Simulation summary

formula & space group & functional & hole mass in the heaviest direction [m_e] & hole density of states mass [m_e] & effective density of valence states at 300 K [per cm³] \\
\hline
AgHg$_2$InSe$_4$ & I$\bar{4}$2m, #121 & HSE06 with spin–orbit coupling & 0.80 & 0.60 & 1.2e+19 \\